Simulation summary

When CoNi₂Te₄ [Imma] is calculated with r2SCAN meta-GGA, the E above hull is 0.0 meV per atom, the cohesive energy is 3.51 eV/atom, the Fermi-level density of states is 0.40 per eV per atom, the band-structure Sommerfeld coefficient γ_band is 6.58 mJ/(mol K²), the density is 7.65 g/cm^3 and the ΔHf (incl. SOC) is -0.203 eV/atom. We ran r2SCAN meta-GGA on BiAl₂Y₆ [Immm] and found that its E above hull is 61 meV per atom, its cohesive energy is 4.23 eV/atom, its Fermi-level density of states is 0.67 per eV per atom, its band-structure Sommerfeld coefficient γ_band is 14.22 mJ/(mol K²), its density is 5.11 g/cm^3 and its ΔHf (incl. SOC) is -0.420 eV/atom. We ran r2SCAN meta-GGA on Pt₅IrTi₂ [Pbam] and found that its E above hull is 1 meV per atom, its cohesive energy is 6.51 eV/atom, its Fermi-level density of states is 0.44 per eV per atom, its band-structure Sommerfeld coefficient γ_band is 8.32 mJ/(mol K²), its density is 17.59 g/cm^3 and its ΔHf (incl. SOC) is -0.881 eV/atom. When BiAu₂Ba₂As [P6̄m2] is calculated with r2SCAN+rVV10, the E above hull is 34 meV per atom, the cohesive energy is 3.91 eV/atom, the Fermi-level density of states is 0.06 per eV per atom, the band-structure Sommerfeld coefficient γ_band is 0.84 mJ/(mol K²), the density is 8.85 g/cm^3 and the ΔHf (incl. SOC) is -0.952 eV/atom. We ran r2SCAN meta-GGA on PtV₁₂Si₃ [Pmmm] and found that its E above hull is 0.0 meV per atom, its cohesive energy is 5.24 eV/atom, its Fermi-level density of states is 0.98 per eV per atom, its band-structure Sommerfeld coefficient γ_band is 36.8 mJ/(mol K²), its density is 7.10 g/cm^3 and its ΔHf (incl. SOC) is -0.510 eV/atom. We ran r2SCAN meta-GGA on InIrSm [P6̄2m] (remark: 4f levels left out) and found that its E above hull is 0.0 meV per atom, its Fermi-level density of states is 0.70 per eV per atom, its band-structure Sommerfeld coefficient γ_band is 4.95 mJ/(mol K²), its density is 11.56 g/cm^3 and its ΔHf (incl. SOC) is -0.797 eV/atom. We ran r2SCAN meta-GGA on NbHf₂ScC₄ [P2/m] and found that its E above hull is 19 meV per atom, its cohesive energy is 7.60 eV/atom, its Fermi-level density of states is 0.13 per eV per atom, its band-structure Sommerfeld coefficient γ_band is 2.56 mJ/(mol K²), its density is 9.31 g/cm^3 and its ΔHf (incl. SOC) is -0.898 eV/atom. When Zn₃Rh₄Ti₂ [P3̄m1] is calculated with r2SCAN meta-GGA, the E above hull is 71 meV per atom, the cohesive energy is 4.65 eV/atom, the Fermi-level density of states is 0.41 per eV per atom, the band-structure Sommerfeld coefficient γ_band is 8.64 mJ/(mol K²) and the density is 9.33 g/cm^3. When CrLa₂C₂ [P4₂/mnm] is calculated with r2SCAN meta-GGA, the E above hull is 137 meV per atom, the cohesive energy is 5.41 eV/atom, the Fermi-level density of states is 0.26 per eV per atom, the band-structure Sommerfeld coefficient γ_band is 3.10 mJ/(mol K²) and the density is 6.90 g/cm^3. When Pa₃Cs₄Ge₄O₁₇ [C2/m] is calculated with r2SCAN meta-GGA, the E above hull is 0.0 meV per atom, the cohesive energy is 5.71 eV/atom, the Fermi-level density of states is 0.43 per eV per atom, the band-structure Sommerfeld coefficient γ_band is 28.6 mJ/(mol K²), the density is 5.48 g/cm^3 and the ΔHf (incl. SOC) is -2.665 eV/atom. When LaBi2Sb [P4/mmm] is calculated with r2SCAN+rVV10, the E above hull is 105 meV per atom, the cohesive energy is 3.68 eV/atom, the Fermi-level density of states is 0.59 per eV per atom, the band-structure Sommerfeld coefficient γ_band is 5.52 mJ/(mol K²), the density is 9.41 g/cm^3 and the ΔHf (incl. SOC) is -0.645 eV/atom. We ran r2SCAN meta-GGA on MgZr3Pd12 [P4/mmm] and found that its E above hull is 0.0 meV per atom, its cohesive energy is 5.03 eV/atom, its Fermi-level density of states is 0.27 per eV per atom, its band-structure Sommerfeld coefficient γ_band is 10.1 mJ/(mol K²) and its density is 10.33 g/cm^3. We ran r2SCAN meta-GGA on Ti₃GeC [Pnma] and found that its E above hull is 0.0 meV per atom, its cohesive energy is 5.97 eV/atom, its Fermi-level density of states is 0.55 per eV per atom, its band-structure Sommerfeld coefficient γ_band is 6.45 mJ/(mol K²) and its density is 5.50 g/cm^3. When TiMn₇Ca₇SrO₂₃ [P1] is calculated with r2SCAN+U, the E above hull is 46 meV per atom, the Fermi-level density of states is 0.08 per eV per atom, the band-structure Sommerfeld coefficient γ_band is 7.4 mJ/(mol K²) and the density is 4.53 g/cm^3. When InFe₈Hf₃ [R3m] is calculated with r2SCAN meta-GGA, the E above hull is 12 meV per atom, the cohesive energy is 5.09 eV/atom, the Fermi-level density of states is 0.63 per eV per atom, the band-structure Sommerfeld coefficient γ_band is 17.9 mJ/(mol K²), the density is 10.52 g/cm^3 and the ΔHf (incl. SOC) is -0.190 eV/atom. We ran r2SCAN meta-GGA on Ag₂MgLa₈ [C2/m] and found that its E above hull is 28 meV per atom, its cohesive energy is 3.64 eV/atom, its Fermi-level density of states is 1.04 per eV per atom, its band-structure Sommerfeld coefficient γ_band is 26.8 mJ/(mol K²) and its density is 6.22 g/cm^3.